Simulation summary

According to r2SCAN+rVV10, N17Sc18Sn4 (space group R-3m) has a unit cell volume (hexagonal axes, Z = 3) of 1529 Å³.